Compound & Symmetry & Method & Remark & Result \\
\hline
Cu3Sb4S8 & Pm & PBE & - & calculated density 4.39 g/cm³; formation energy ΔE$_{cp}$ relative to the most competing phases 47 meV per atom; cohesion energy 3.26 eV per atom; DOS at E$_{F}$ 0.43 per eV per atom \\
YAsTe & P4/nmm, No. 129 & r2SCAN+rVV10 & - & magnetic moment per atom 0.00 μB/atom \\
AsTeI & R3m, No. 160 & HSE06+D3 & without LO-TO splitting & maximum zone-center phonon frequency (no LO-TO splitting) 236 cm⁻¹ \\
Ti$_{5}$MoAu$_{2}$ & P$\bar{4}$m2, No. 115 & r2SCAN+rVV10 & - & mean atomic volume 16.1 Å3/atom \\